Task: estimate the DFT (r2SCAN) result for Eu3Cu8Sn4 intermetallic (P63mc).
Answer: net moment 0.00 μB/formula unit

Q: What does DFT (r2SCAN) give for Na2PtBi (F-43m)?
A: The total magnetic moment per formula unit is 0.00 μB.

Q: What does PW91 give for Mn2PtNi5 intermetallic (Cmmm) (remark: another spin order may be lower)?
A: The magnetic moment per formula unit is 9.54 μB.

Task: estimate the hybrid DFT (HSE06) result for Ni6SiGa (P4/mmm).
Answer: total spin moment 3.00 μB/formula unit

Q: What does DFT (r2SCAN) give for NiO4Sb (I41md)?
A: The total magnetic moment is 1.00 μB/formula unit.

Q: What does DFT (r2SCAN) give for La4H7 (P-43m) (remark: the magnetic order is undecided)?
A: The total magnetic moment per formula unit is 0.68 μB.

Q: What does DFT (r2SCAN) give for AgS2Sb (R-3m)?
A: The magnetic moment is 0.00 μB per formula unit.

Task: estimate the DFT (PBE) result for LaAu2In (Cmcm).
Answer: net moment 0.00 μB/formula unit

Q: What does DFT (LDA) give for manganese aluminum phosphide (Mn2AlP2) (Cmmm) (remark: another spin order may be lower)?
A: The total spin moment is 3.26 μB per formula unit.

Q: What does DFT (PBE) give for molybdenum phosphide (Mo8P5) (Pm)?
A: The net moment is 0.00 μB per formula unit.

Task: estimate the r2SCAN+rVV10 result for rubidium lithium scandium iodide (Rb2LiScI6) (Fm-3m).
Answer: total magnetic moment per formula unit 0.00 μB

Q: What does DFT (r2SCAN) give for ScMgNiIn intermetallic (F-43m)?
A: The magnetic moment is 0.00 μB per formula unit.

Task: estimate the DFT (PBE) result for vanadium boride (VB2) (P63/mmc).
Answer: total magnetic moment per formula unit 0.00 μB

Q: What does r2SCANh give for Cu3GeNa6O12Ti2 (C2/m) (remark: the magnetic order is undecided)?
A: The magnetic moment is 3.00 μB per formula unit.

Q: What does DFT (r2SCAN) give for Hf2CH2 (P-3m1)?
A: The magnetic moment is 0.00 μB/formula unit.

Task: estimate the r2SCAN+rVV10 result for yttrium copper telluride (Y4CuTe) (Pnma) (remark: the magnetic order is undecided).
Answer: magnetic moment 1.45 μB/formula unit

Q: What does DFT (r2SCAN) give for L10 MnNi (P4/mmm) (remark: other calculations of this phase find no net moment)?
A: The magnetic moment per formula unit is 4.72 μB.

Q: What does r2SCAN+rVV10 give for AsDy5Se5 (C2/m) (remark: 4f moments left out)?
A: The total magnetic moment is 0.00 μB/formula unit.

Task: estimate the SOGGA11 result for FeCoSi (P3m1).
Answer: net moment per formula unit 2.69 μB

Task: estimate the DFT (r2SCAN) result for hafnium titanium phosphide (HfTi3P2) (I4mm).
Answer: total spin moment per formula unit 0.00 μB

Q: What does DFT (LDA) give for vanadium palladium carbide (V4Pd2C3) (C2/m)?
A: The total spin moment per formula unit is 0.00 μB.

Task: estimate the DFT (r2SCAN) result for manganese platinum oxide (MnPt3O6) (Cmmm).
Answer: total magnetic moment per formula unit 0.00 μB

Q: What does DFT (r2SCAN) give for TiV2Ni4Pt3 intermetallic (C2/m)?
A: The total magnetic moment per formula unit is 0.00 μB.

Task: estimate the r2SCANh result for cubic perovskite BaIrO3.
Answer: net moment 1.0 μB/formula unit

Q: What does PBE+U give for EuCo9In2 intermetallic (P4/mbm) (remark: another spin order may be lower)?
A: The total spin moment is 5.71 μB per formula unit.

Task: estimate the r2SCAN+rVV10 result for copper tungsten fluoride (CuWF8) (Pnma) (remark: the magnetic order is undecided).
Answer: net magnetic moment 1.0 μB/formula unit

Q: What does DFT (PBEsol) give for vanadium silicide (VSi2) (Cmcm)?
A: The total spin moment is 0.00 μB per formula unit.

Task: estimate the rev-vdW-DF2 result for iridium telluride (IrTe3) (R-3c).
Answer: net moment 0.00 μB per formula unit

Task: estimate the DFT (r2SCAN) result for Fe7ZnAl4 (P-3m1).
Answer: magnetic moment 16.93 μB/formula unit

Task: estimate the DFT (r2SCAN) result for yttrium protactinium carbide (Y2PaC2) (P-3m1).
Answer: total magnetic moment 0.47 μB per formula unit

Q: What does DFT (PBEsol) give for calcium rhodium oxide (Ca2RhO4) (I4/mmm)?
A: The magnetic moment per formula unit is 0.99 μB.

Q: What does r2SCAN+rVV10 give for Sc2SeTe2 (Cmc21)?
A: The magnetic moment is 0.00 μB per formula unit.